Simulation summary

r2SCAN predicts that TaRhCoZn in F-43m (remark: other calculations of this phase find no net moment) has a total spin moment per formula unit of 1.01 μB.
PBE+U gives VBiO3 in #62 (remark: another spin order may be lower) a total magnetic moment of 2.0 μB/formula unit.
PBEsol gives Cu2Co2TeO6 in #12 (remark: another spin order may be lower) a magnetic moment per formula unit of 5.59 μB.
WC gives Ni7Mg in #225 a net moment per formula unit of 3.18 μB.
r2SCAN predicts that MgAlGeN3 in #160 has a magnetic moment of 0.00 μB/formula unit.
r2SCAN gives Cu2ZnB2S5 in #1 a magnetic moment of 0.00 μB/formula unit.
r2SCAN+D4 gives BaCoF4 in Cmc21 (remark: in its own antiferromagnetic order) a magnetic moment of 0.00 μB per formula unit.
r2SCAN gives Cd6HfO8 in #225 a magnetic moment of 0.00 μB/formula unit.
r2SCAN gives TbAu6Zn6 in #71 (remark: 4f moments left out) a total magnetic moment per formula unit of 0.00 μB.
r2SCAN gives Si2C2O in #166 a net magnetic moment of 0.00 μB per formula unit.
LDA gives PuNi5 in #191 a total spin moment of 3.15 μB per formula unit.
PBEsol predicts that LaNi4Cu in #187 has a magnetic moment per formula unit of 0.63 μB.